Simulation summary

Q: What does r2SCAN give for SrGa2GeO6 [#15]?
A: The DOS effective mass md* of the conduction band is 0.38 m_0, the Nc at room temperature is 5.8e+18 cm⁻³, the spacing of the two lowest CBs is 2.28 eV, the effective mass of a hole (m*h) is 3.7 m_0, the valence-band density-of-states effective mass is 3.6 m_0 and the effective valence band density of states (300 K) is 1.7e+20 cm⁻³.

Q: What does r2SCAN give for MgAg8In2 [#12]?
A: The real part of the dielectric function at 633 nm is -16 and the imaginary part of the dielectric function at 633 nm is 13.

Q: What does r2SCAN+rVV10 give for Rb6CaCl8 [#148]?
A: The convex hull distance ΔE_hull is 26 meV per atom, the cohesive energy Ec is 3.56 eV/atom and the ρ is 2.86 g cm⁻³.

In the lab, Nb2O5 (phase not stated) shows a surface ionisation energy of 7.79 eV.
Q: What does r2SCAN give for a (111)-oriented surface of B-Nb2O5?
A: The surface IP is 7.66 eV.

Task: estimate the r2SCAN shifted to the HSE06 gap result for K2TeO4 [#70].
Answer: refractive index n (λ → ∞) 1.61, ε∞ 2.59, real part of the complex refractive index at 589 nm 1.63, zero-frequency electronic birefringence Δn(0) 0.025, optical birefringence at 589 nm 0.026 and Abbe number Vd 37

Task: estimate the r2SCAN result for TaNi4Pd [F-43m].
Answer: reflectivity at 450 nm 56 %, reflectivity at 550 nm 58 %, reflectivity at 633 nm 64 % and reflectivity at 650 nm 65 %

Task: estimate the r2SCAN+rVV10 result for K2PuSbTe4 [#10].
Answer: effective electron mass in the b direction 6.2 m_0, me* (2° from [100]) 6.5 m_0 and effective electron mass at 2° to the ab-plane normal 48 m_0

Q: What does r2SCAN with HSE06's shift give for amorphous hafnium silicon yttrium oxide (Si/(Hf+Si+Y) = 0.23, Y/(Hf+Si+Y) = 0.08) (remark: a learned potential made the glass)?
A: The calculated optical band gap Eg from the Tauc plot is 5.576 eV and the RI at 633 nm is 1.954.

Task: estimate the r2SCAN+rVV10 result for Nb3Sn (100) (Pm-3n) on a KF (100) (Fm-3m) substrate (remark: this method failed a lab check: work of separation).
Answer: interface separation energy 0.79 J/m²

Q: What does r2SCAN+rVV10 give for CsNaTcI6 [P312]?
A: The CBM effective mass is 6.50 m_0.

Q: What does r2SCAN give for beta-CaB4O7 (remark: signs depend on the cell's orientation)?
A: The 13 component of the linear electro-optic tensor r is -1.22 pm/V, the 23 component of the linear electro-optic tensor r is -0.93 pm/V, the 51 component of the linear electro-optic tensor r is -0.79 pm/V, the 42 component of the linear electro-optic tensor r is -0.55 pm/V and the 33 component of the linear electro-optic tensor r is -0.50 pm/V.

Task: estimate the r2SCAN+rVV10 result for SiC2N4 (111) (Pn-3m) on a GaAsO4 (0001) (P3_121) substrate.
Answer: shortest film–substrate distance 1.63 Å

Q: What does r2SCAN+rVV10 give for BiInSeS2 [#11]?
A: The abs(CQ) for In is 309 MHz, the highest In NQR frequency is 51.5 MHz, the electric field gradient Vzz at Se is -17.9 ×10²¹ V/m² and the ηQ(Se) is 0.79.

Q: What does r2SCAN+SOC give for BaMg4Sn2Si [P4/mmm]?
A: The DOS within ~0.2 eV of EF is 0.157 states/eV per atom.

Q: What does HSE06 with spin–orbit coupling give for electrons in PbSbF7 [P-1]?
A: The Seebeck coefficient (1e+18 cm⁻³ doping, 300 K) is -520 uV/K, the Seebeck coefficient (1e+19 cm⁻³ doping, 300 K) is -324 uV/K, the Seebeck coefficient (1e+20 cm⁻³ doping, 300 K) is -149 uV/K and the Seebeck coefficient (1e+21 cm⁻³ doping, 300 K) is -36 uV/K.

Task: estimate the r2SCAN result for InNp2F8 [#12].
Answer: magnitude of ms(Np) with SOC 2.93 μ_B and spin contribution to the total magnetic moment with SOC 6.74 μB per formula unit